ordered Si0.5Ge0.125Sn0.375 in Cmm2, no. 35 (+4.5% (001) biaxial strain, out-of-plane dimension fixed) was studied in GGA-PBEsol, where its minimum optical phonon frequency ω_min at the Γ point (imaginary modes negative) equals 61.26 cm^-1.
Within PET-MAD-S 1.6 (machine-learned potential), Y2Au2Zn in Cmmm, no. 65 is found to have a minimum optical phonon frequency ω_min at the Γ point (imaginary modes negative) of 60.35 cm^-1.
Sr3AsBr3 in Pm-3m (on the lattice of Sr3SbBr3) was studied in HSE, where its minimum optical phonon frequency ω_min at the Γ point (imaginary modes negative) equals 40.78 cm^-1.
Within SevenNet-l3i5 (machine-learned potential), CdB2O4 (cadmium metaborate) in Cccm, no. 66 is found to have a minimum optical phonon frequency ω_min at the Γ point (imaginary modes negative) of -28.37 cm^-1.
Within PET-MAD-S 1.6+D3(BJ) (machine-learned potential), Cu2CdSiSSe3 in Cm, no. 8 (uniaxially strained by -1.6% along [100]) is found to have a minimum optical phonon frequency ω_min at the Γ point (imaginary modes negative) of 40.82 cm^-1.
Within MACE-MPA-0 (machine-learned potential), Al5NPAs3 in Imm2, no. 44 is found to have a minimum optical phonon frequency ω_min at the Γ point (imaginary modes negative) of 67.27 cm^-1.
RhSn2 in Fm-3m, no. 225 (+2% (001) biaxial strain, out-of-plane dimension fixed) was studied in r²SCAN, where its minimum optical phonon frequency ω_min at the Γ point (imaginary modes negative) equals 124.7 cm^-1.
Within GGA-PBEsol, MgCd2HgTe4 in P3m1, no. 156 is found to have a minimum optical phonon frequency ω_min at the Γ point (imaginary modes negative) of 20.54 cm^-1, a mean κ_lat (T = 300 K) of 2.277 W/mK, a 300 K lattice thermal conductivity (LTC) transverse to the c axis of 2.503 W/mK and a lattice thermal conductivity (κ_xx + κ_yy + κ_zz)/3 at room temperature with one isotope per element of 2.303 W/mK.
Within GGA-PBEsol, Zn2Hg2SeTe3 in P3m1, no. 156 (-2.4% (10-10) biaxial strain, out-of-plane dimension fixed) is found to have a minimum optical phonon frequency ω_min at the Γ point (imaginary modes negative) of 14.51 cm^-1.
SnSSe in P6_3mc, no. 186 was studied in rVV10, where its minimum optical phonon frequency ω_min at the Γ point (imaginary modes negative) equals 27.63 cm^-1.
Within rVV10, 3R-Lu2CCl2 (at 4.5 gigapascals) is found to have a minimum optical phonon frequency ω_min at the Γ point (imaginary modes negative) of 94.88 cm^-1.
Al3N2Sb in P3m1 (on the lattice of Al3N2As) was studied in GGA-PBEsol, where its minimum optical phonon frequency ω_min at the Γ point (imaginary modes negative) equals 50.02 cm^-1.